Calculated properties

Formula; Space group; Method; Result
RhBaO₆I; P312; r²SCAN; "unit-cell parameter a 5.235 Å; unit-cell edge length c 5.804 Å; ρ 5.584 g/cm3; mean nearest-neighbour distance 2.011 Å"
Al₂Co₃Zr; P4/mmm; r²SCAN; "imaginary part of the dielectric constant due to interband transitions at 0.5 eV 47; imaginary part of the dielectric constant due to interband transitions at 0.75 eV 30; imaginary part of the dielectric constant due to interband transitions at 1 eV 23; imaginary part of the dielectric constant due to interband transitions at 1.25 eV 24; imaginary part of the dielectric constant due to interband transitions at 1.5 eV 23; imaginary part of the dielectric constant due to interband transitions at 2 eV 20"